Simulation summary

AFQMC on cohesion (against r2SCAN) run on PbAs2O6 [P-31m] finished: AFQMC correction to the cohesive energy = 0.09 eV per atom